Calculations on InAuAg2Ca4 in R-3m with r2SCAN meta-GGA yield a distance to the convex hull of 20 meV per atom, a cohesive energy per atom of 2.98 eV/atom, a D(EF) of 0.42 per eV per atom, a bare Sommerfeld coefficient of 8.00 mJ/(mol K²), a mass per unit volume of 5.63 g/cc and a formation energy E_f calculated with spin–orbit coupling (SOC) of -0.500 eV/atom.
With r2SCAN meta-GGA, we obtain for RhNiCr in Imm2 a distance to the convex hull of 64 meV per atom, a cohesive energy per atom of 4.56 eV/atom, a D(EF) of 0.88 per eV per atom, a bare Sommerfeld coefficient of 6.24 mJ/(mol K²) and a mass per unit volume of 9.53 g/cc.
With r2SCAN meta-GGA, we obtain for Ag9Pd3Sr in C2/m a distance to the convex hull of 23 meV per atom, a cohesive energy per atom of 3.23 eV/atom, a D(EF) of 0.30 per eV per atom, a bare Sommerfeld coefficient of 9.2 mJ/(mol K²) and a mass per unit volume of 9.47 g/cc.
Calculations on Au2CeGe2 in C2/m with r2SCAN meta-GGA yield a distance to the convex hull of 0.0 meV per atom, a cohesive energy per atom of 4.30 eV/atom, a D(EF) of 0.36 per eV per atom, a bare Sommerfeld coefficient of 4.20 mJ/(mol K²), a mass per unit volume of 10.91 g/cc and a formation energy E_f calculated with spin–orbit coupling (SOC) of -0.596 eV/atom.
With r2SCAN meta-GGA, we obtain for GaZn4Cu3La2 in P-4m2 a distance to the convex hull of 72 meV per atom, a cohesive energy per atom of 3.14 eV/atom, a D(EF) of 0.67 per eV per atom, a bare Sommerfeld coefficient of 15.8 mJ/(mol K²) and a mass per unit volume of 7.17 g/cc.
With r2SCAN meta-GGA, we obtain for Co8Ni in I4/mmm a distance to the convex hull of 18 meV per atom, a cohesive energy per atom of 4.71 eV/atom, a D(EF) of 0.75 per eV per atom, a bare Sommerfeld coefficient of 15.84 mJ/(mol K²) and a mass per unit volume of 9.04 g/cc.
With r2SCAN meta-GGA, we obtain for Bi3AlPd12 in P4/mmm a distance to the convex hull of 16 meV per atom, a cohesive energy per atom of 4.05 eV/atom, a D(EF) of 0.49 per eV per atom, a bare Sommerfeld coefficient of 18.6 mJ/(mol K²), a mass per unit volume of 12.11 g/cc and a formation energy E_f calculated with spin–orbit coupling (SOC) of -0.286 eV/atom.
Calculations on MnHgSe2 in R-3m with r²SCAN+rVV10 yield a distance to the convex hull of 98 meV per atom, a cohesive energy per atom of 2.90 eV/atom, a D(EF) of 0.16 per eV per atom, a bare Sommerfeld coefficient of 1.52 mJ/(mol K²), a mass per unit volume of 7.45 g/cc and a formation energy E_f calculated with spin–orbit coupling (SOC) of -0.477 eV/atom.
With r2SCAN meta-GGA, we obtain for CoTi10As5 in I422 a distance to the convex hull of 29 meV per atom, a cohesive energy per atom of 5.00 eV/atom, a D(EF) of 0.67 per eV per atom, a bare Sommerfeld coefficient of 25.1 mJ/(mol K²) and a mass per unit volume of 6.16 g/cc.
Calculations on InBi in P4/nmm with r²SCAN+rVV10 yield a distance to the convex hull of 12 meV per atom, a cohesive energy per atom of 2.62 eV/atom, a D(EF) of 0.23 per eV per atom, a bare Sommerfeld coefficient of 1.10 mJ/(mol K²), a mass per unit volume of 8.82 g/cc and a formation energy E_f calculated with spin–orbit coupling (SOC) of -0.027 eV/atom.
With r2SCAN meta-GGA, we obtain for Al7Au2Ba3 in R-3m a distance to the convex hull of 101 meV per atom, a cohesive energy per atom of 3.56 eV/atom, a D(EF) of 0.46 per eV per atom, a bare Sommerfeld coefficient of 13.0 mJ/(mol K²), a mass per unit volume of 5.84 g/cc and a formation energy E_f calculated with spin–orbit coupling (SOC) of -0.392 eV/atom.
Calculations on Ni21Ca2B6 in Fm-3m with r2SCAN meta-GGA yield a distance to the convex hull of 40 meV per atom, a cohesive energy per atom of 5.01 eV/atom, a D(EF) of 0.60 per eV per atom, a bare Sommerfeld coefficient of 40.9 mJ/(mol K²) and a mass per unit volume of 7.77 g/cc.
Calculations on ordered CaPd2Sb1.5As0.5 in P-4m2 with r2SCAN meta-GGA yield a distance to the convex hull of 42 meV per atom, a cohesive energy per atom of 3.86 eV/atom, a D(EF) of 0.39 per eV per atom, a bare Sommerfeld coefficient of 4.65 mJ/(mol K²), a mass per unit volume of 7.21 g/cc and a formation energy E_f calculated with spin–orbit coupling (SOC) of -0.748 eV/atom.
With r2SCAN meta-GGA, we obtain for Sc6TeSe5 in C2/m a distance to the convex hull of 56 meV per atom, a cohesive energy per atom of 4.96 eV/atom, a D(EF) of 0.57 per eV per atom, a bare Sommerfeld coefficient of 16.1 mJ/(mol K²), a mass per unit volume of 5.16 g/cc and a formation energy E_f calculated with spin–orbit coupling (SOC) of -1.702 eV/atom.
With r2SCAN meta-GGA, we obtain for EuCoN3 in C2/m a distance to the convex hull of 30 meV per atom, a cohesive energy per atom of 4.71 eV/atom, a D(EF) of 0.22 per eV per atom, a bare Sommerfeld coefficient of 2.65 mJ/(mol K²) and a mass per unit volume of 5.54 g/cc.
With r2SCAN meta-GGA, we obtain for Al3Au2NiHf3 in P-62m a distance to the convex hull of 0.0 meV per atom, a cohesive energy per atom of 5.26 eV/atom, a D(EF) of 0.33 per eV per atom, a bare Sommerfeld coefficient of 6.93 mJ/(mol K²), a mass per unit volume of 11.43 g/cc and a formation energy E_f calculated with spin–orbit coupling (SOC) of -0.703 eV/atom.
With r2SCAN meta-GGA, we obtain for Ag7Rh in Fm-3m a distance to the convex hull of 83 meV per atom, a cohesive energy per atom of 3.11 eV/atom, a D(EF) of 0.39 per eV per atom, a bare Sommerfeld coefficient of 7.28 mJ/(mol K²) and a mass per unit volume of 10.63 g/cc.
Calculations on Pt5Ru in P4/mmm with r2SCAN meta-GGA yield a distance to the convex hull of 6 meV per atom, a cohesive energy per atom of 5.79 eV/atom, a D(EF) of 1.33 per eV per atom, a bare Sommerfeld coefficient of 18.84 mJ/(mol K²), a mass per unit volume of 19.89 g/cc and a formation energy E_f calculated with spin–orbit coupling (SOC) of -0.003 eV/atom.
With r2SCAN meta-GGA, we obtain for Y2Rh4Ga5 in Fmmm a distance to the convex hull of 93 meV per atom, a cohesive energy per atom of 4.79 eV/atom, a D(EF) of 0.54 per eV per atom, a bare Sommerfeld coefficient of 14.1 mJ/(mol K²) and a mass per unit volume of 7.96 g/cc.
With r²SCAN+rVV10, we obtain for Fr2RbAs in P63/mmc a distance to the convex hull of 0.0 meV per atom, a D(EF) of 0.04 per eV per atom, a bare Sommerfeld coefficient of 0.40 mJ/(mol K²), a mass per unit volume of 5.34 g/cc and a formation energy E_f calculated with spin–orbit coupling (SOC) of -0.411 eV/atom.
With r2SCAN meta-GGA, we obtain for In6Au2Pt in Immm a distance to the convex hull of 0.0 meV per atom, a cohesive energy per atom of 3.41 eV/atom, a D(EF) of 0.31 per eV per atom, a bare Sommerfeld coefficient of 6.48 mJ/(mol K²), a mass per unit volume of 10.29 g/cc and a formation energy E_f calculated with spin–orbit coupling (SOC) of -0.428 eV/atom.
Calculations on Sn2Al3AuY3 in P-62m with r2SCAN meta-GGA yield a distance to the convex hull of 42 meV per atom, a cohesive energy per atom of 4.37 eV/atom, a D(EF) of 0.45 per eV per atom, a bare Sommerfeld coefficient of 9.45 mJ/(mol K²), a mass per unit volume of 6.43 g/cc and a formation energy E_f calculated with spin–orbit coupling (SOC) of -0.709 eV/atom.
With r2SCAN meta-GGA, we obtain for V6MgGe6 in P6/mmm a distance to the convex hull of 72 meV per atom, a cohesive energy per atom of 4.36 eV/atom, a D(EF) of 0.41 per eV per atom, a bare Sommerfeld coefficient of 12.7 mJ/(mol K²) and a mass per unit volume of 6.44 g/cc.
Calculations on Pd5GeSb in P4/mmm with r2SCAN meta-GGA yield a distance to the convex hull of 17 meV per atom, a cohesive energy per atom of 4.30 eV/atom, a D(EF) of 0.38 per eV per atom, a bare Sommerfeld coefficient of 6.23 mJ/(mol K²), a mass per unit volume of 10.62 g/cc and a formation energy E_f calculated with spin–orbit coupling (SOC) of -0.446 eV/atom.